{"compound": "ZrScS3", "space_group": "P2_1/m", "method": "r²SCAN", "average partial charge on scandium by Bader partitioning [e]": 1.79, "average partial charge on zirconium by Bader partitioning [e]": 2.01, "average partial charge on sulfur by Bader partitioning [e]": -1.27}
{"compound": "Bi5Se8", "space_group": "F-43m", "method": "r2SCAN+rVV10", "remark": "the magnetic order is undecided", "max. atomic moment [Bohr magnetons]": 0.08, "magnetisation μ_0M [T]": 0.02, "magnitude of the spin polarization at the Fermi level [%]": 24}
{"compound": "Zr2CrBa3O9", "space_group": "C2/m", "method": "r2SCAN+U", "lattice vibrational free energy at 50 K [meV per atom]": 55, "lattice vibrational free energy at 100 K [meV per atom]": 53, "lattice vibrational free energy at 200 K [meV per atom]": 42, "lattice vibrational free energy at 298 K [meV per atom]": 23, "lattice vibrational free energy at 600 K [meV per atom]": -76, "lattice vibrational free energy at 1000 K [meV per atom]": -263}
{"compound": "SrCaPdO3", "space_group": "Imm2", "method": "r²SCAN", "average volume of strontium atoms by Bader partitioning [Å³]": 15.7, "average volume of calcium atoms by Bader partitioning [Å³]": 12.1, "average volume of palladium atoms by Bader partitioning [Å³]": 15.9, "average volume of oxygen atoms by Bader partitioning [Å³]": 13.6}
{"compound": "Nb2ZnSr3O9(10-11) surface", "space_group": "P-3m1", "system": "terminated by half a layer of ZnO2, with SrO beneath, from the bulk band edges", "method": "r²SCAN", "surface ionization potential (IP) [eV]": 5.84}
{"compound": "BaSr2Mg2In2", "space_group": "R-3m", "method": "PBEsol", "lowest zone-center optical phonon frequency (negative if imaginary) [cm⁻¹]": 46.20}
{"compound": "In5Zn3Sr2", "space_group": "P-4m2", "method": "r²SCAN", "spectral width of the hyperbolic regime [eV]": 0.00, "average interband ε₂ between 800 and 2500 nm": 25}
{"compound": "Hg2Pb3S5", "space_group": "I4/mmm", "method": "HISS+SOC", "remark": "doubtful", "average electron effective mass [m₀]": 0.22}
{"compound": "Cu2Pd6Ti12Hf5", "space_group": "I4/mmm", "method": "PBEsol", "elastic shear modulus [GPa]": 59, "Young's modulus [GPa]": 157}
{"compound": "AuSbTe(1 0 0) surface", "space_group": "C2/m", "method": "the study of adsorption in HSE06 (starting from r2SCAN+rVV10's structures)", "DFT-HSE06 adsorption energy of atomic hydrogen [eV]": 0.25}
{"compound": "Ni2B(1 1 1) surface", "space_group": "Fm-3m", "system": "8.3 Å slab", "method": "PET-OMat-S (machine-learned potential)", "surface formation energy [J m⁻²]": 1.93}
{"compound": "SnMnK2Te4", "space_group": "I-42m", "method": "r2SCAN+rVV10", "number of electrons in occupied 5p states per Sn atom": 2.3, "number of electrons in occupied 5s states per Te atom": 1.8, "mean energy of the filled tellurium 5s states measured from the valence band edge [eV]": -10.36, "number of electrons in occupied 5p states per Te atom": 4.7, "mean energy of the filled tellurium 5p states measured from the valence band edge [eV]": -1.71}
{"compound": "MoW2NbS8", "space_group": "P3m1", "method": "HSE12", "electronic density of states near the Fermi level (within about 0.4 eV) [states/eV per atom]": 0.157}
{"compound": "Mn3As", "space_group": "I-4", "system": "double counting: fixed, bands: r2scan, kelvin: 600", "method": "r2SCAN+DMFT at 600 K with a fixed double counting", "sensitivity of the electrical resistivity to a factor-of-ten decrease in the assumed scattering rate [%]": 0.00, "S²σ (paramagnetic, DMFT, T = 600 K) [μW/(cm K²)]": 0.2, "electronic contribution to the thermal conductivity of the paramagnetic phase at 600 K (DMFT) [W/(m·K)]": 6.0}
{"compound": "PtCaO3", "space_group": "Cmcm", "system": "p-type transport", "method": "r2SCAN + SOC", "absolute Seebeck coefficient S(T = 600 K) at doping level N = 1e+18 cm⁻³ [μV K⁻¹]": 826, "absolute Seebeck coefficient S(T = 600 K) at doping level N = 1e+19 cm⁻³ [μV K⁻¹]": 628, "absolute Seebeck coefficient S(T = 600 K) at doping level N = 1e+20 cm⁻³ [μV K⁻¹]": 429, "absolute Seebeck coefficient S(T = 600 K) at doping level N = 1e+21 cm⁻³ [μV K⁻¹]": 230}
{"compound": "TlCs3F4", "space_group": "R3m", "system": "ε_biax = +1% in the (0001) plane", "method": "PET-MAD-S 1.6 (machine-learned potential)", "lowest zone-center optical phonon frequency (negative if imaginary) [cm⁻¹]": 24.50}